1. HgCd₄S₅ [Cmc2₁]: r²SCAN cell volume V 1021 Å³, number of formula units Z 4
2. BaRh₂GeAs [I4mm]: vdW-DF2 cell volume V (Z = 2) 239.1 Å³
3. CaZn2N2 [P-3m1]: r²SCAN cell volume V 61.25 Å³, number of formula units Z 1
4. Ru₄Zr₃Ge [Im3̄m]: PBEsol cell volume V 254.3 Å³, number of formula units Z 2, volume per atom 15.89 Å³
5. V₆Ga₂C [I4/mmm]: PBEsol cell volume V 227.0 Å³, number of formula units Z 2
6. C₆H₁₆I₂N₂Pt [C2/c]: r2SCAN+rVV10 cell volume V 1149 Å³, number of atoms in the cell 108
7. AlB₃P₂Sb₂ [Cmm2]: MS1 cell volume V 273.2 Å³, number of formula units Z 2, volume per atom 17.07 Å³
8. ordered CsInI₀.₅Br₂.₅ [I4]: r2SCAN+rVV10 cell volume V (20 atoms) 760.6 Å³
9. Cu₂CdSiTe₄ [Aem2]: PET-MAD-S 1.6 (machine-learned potential) cell volume V (Z = 4) 906.8 Å³, volume per atom 28.34 Å³
10. Sn₂SiGe₃ [P3m1]: PBEsol cell volume V 312.6 Å³, number of atoms in the cell 12
11. Sc2S3 [Fddd]: r²SCAN cell volume V (80 atoms) 1708 Å³
12. KMn₄BiAs₂ [P4mm]: r2SCAN+rVV10 cell volume V 184.9 Å³, number of atoms in the cell 8